We ran DFT (PBE) on hexagonal TiWN2 in P-6m2 and found that its unit cell volume (Z = 1) is 40.10 Å³.
We ran r2SCAN+U on tetragonal CrHF2 in I41/amd and found that its volume of the conventional unit cell (Z = 8) is 469.4 Å³.
We ran r2SCAN+D3(BJ) on rock-salt NaCl in Fm-3m and found that its volume of the conventional unit cell is 171.2 Å³, its number of atoms in the cell is 8 and its volume per atom is 21.40 Å³.
When Pt3Se4Te2 in C2/m is calculated with r2SCAN+D3(BJ), the unit cell volume (18 atoms) is 400.0 Å³.
When tetragonal CaMgH4 in P4/mmm is calculated with DFT (PBE), the cell volume (6 atoms) is 66.01 Å³ and the volume per atom is 11.00 Å³.
When Rb2PtF4Cl2 in I4/mmm is calculated with optB88-vdW, the volume of the conventional unit cell (Z = 2) is 363.2 Å³ and the volume per atom is 20.18 Å³.
We ran r2SCAN meta-GGA on orthorhombic BaTiO3 in C2221 and found that its cell volume V is 799.2 Å³ and its number of atoms in the cell is 60.
When rhombohedral Ga5PBi2Sb2 in R3m is calculated with PET-OMAD-S (machine-learned potential), the unit-cell volume (hexagonal axes) is 836.7 Å³ and the number of atoms in the cell is 30.
We ran r2SCAN+rVV10+SOC on monoclinic Al2Te2ClBr in Cm and found that its cell volume (12 atoms) is 383.3 Å³.
When tetragonal KLi2NbO4 in I-42m is calculated with r2SCANh, the cell volume V is 211.0 Å³ and the number of atoms in the cell is 16.
We ran MACE-MPA-0 (machine-learned potential) on B19 MoPt and found that its volume of the unit cell (4 atoms) is 60.82 Å³.
We ran rev-vdW-DF2 on monoclinic Bi3InS6 in P21/m and found that its volume of the unit cell (Z = 2) is 490.6 Å³.
We ran PBE+U on orthorhombic ZrTi3S6O2 in Amm2 and found that its unit cell volume is 444.2 Å³ and its number of formula units Z is 2.
We ran PBE+U on K2Sb2Co2O7 in C2/m and found that its conventional cell volume is 496.1 Å³ and its number of formula units Z is 2.
When orthorhombic ZrWSi2 in Pmmm is calculated with DFT (PBEsol), the unit-cell volume (Z = 1) is 63.19 Å³.
When Al2GaP3 in Immm is calculated with DFT (PBEsol), the unit cell volume (12 atoms) is 194.2 Å³ and the volume per atom is 16.18 Å³.
We ran r2SCAN meta-GGA on monoclinic TaNbBi2 in Cm and found that its volume of the unit cell is 367.2 Å³ and its number of formula units Z is 4.
We ran HSEsol on tetragonal Ag2BeSnTe4 in I-42m and found that its unit cell volume is 467.5 Å³ and its number of formula units Z is 2.
When orthorhombic MgAl2S4 in Pna21 is calculated with r2SCANh, the conventional cell volume (28 atoms) is 613.2 Å³.
When monoclinic AuSe in C2/m is calculated with SCAN, the conventional cell volume (Z = 4) is 197.8 Å³.
We ran DFT (PBEsol) on YBiSe in P4/nmm and found that its cell volume (Z = 2) is 156.4 Å³ and its volume per atom is 26.07 Å³.
When monoclinic GaIn3SbP2As in Cm is calculated with DFT (PBEsol), the unit-cell volume is 859.1 Å³ and the number of formula units Z is 4.
When rocksalt InAs in Fm-3m is calculated with DFT (PBEsol), the volume of the unit cell (8 atoms) is 180.7 Å³.
When tetragonal ZrTiSe4 in I-4m2 is calculated with PW91, the unit-cell volume is 303.6 Å³ and the number of atoms in the cell is 12.